First-principles data

- CuGaO2–CuAlO2 alloy (25% CuAlO2) doped with Mg to 10^20.46 cm⁻³, grown at 440 °C, anion share 0.65, copper share 1 and a hydrogen partial pressure of 10^−2 bar, with a post-growth anneal at 440 °C: r2SCAN (remark: hydrogen from H2 or its compound with the anion, whichever gives it the lower chemical potential; an upper limit) log10 of the compensating charge density in e/cm³ 12